Computed values

AgZn2AlS4 (space group I-42m), (110) surface, top layer AgAlS2, then S, from the bulk band edges / r2SCAN / surface electron affinity χ 3.8 eV
orthorhombic KCdF3 (space group Pnma), (100) surface, ending in 2 F over K, from the bulk band edges / r2SCAN / surface electron affinity χ 3.6 eV